Computed values

DFT-r2SCAN gives CaRuBeH6 (P3m1) a cell volume of 94.86 Å³, a number of formula units Z of 1 and a volume per atom of 10.54 Å³.

PET-OMAD-S (machine-learned potential) gives PdZn5 (P-62m) a unit cell volume (Z = 1) of 81.93 Å³ and a volume per atom of 13.66 Å³.

DFT-r2SCAN gives BaUSi2O8 (Cmcm) a unit cell volume (Z = 4) of 715.7 Å³.

SevenNet-0 (machine-learned potential) predicts that KLuTe2 (R-3m) has a unit-cell volume (hexagonal axes) of 419.9 Å³, a number of atoms in the cell of 12 and a volume per atom of 34.99 Å³.

Stillinger-Weber (force field) predicts that Cd4HgSTe4 (R3m) has a volume of the conventional unit cell (hexagonal axes) of 958.2 Å³, a number of atoms in the cell of 30 and a volume per atom of 31.94 Å³.

DFT-r2SCAN predicts that GeSi2N4 (R-3) has a unit cell volume (hexagonal axes) of 1389 Å³ and a number of formula units Z of 18.

DFT-PBEsol predicts that trigonal Te (P3121) has a unit-cell volume of 96.20 Å³ and a number of atoms in the cell of 3.

OFR2 gives CrB-type niobium monoboride (Cmcm) a cell volume (8 atoms) of 90.44 Å³ and a volume per atom of 11.31 Å³.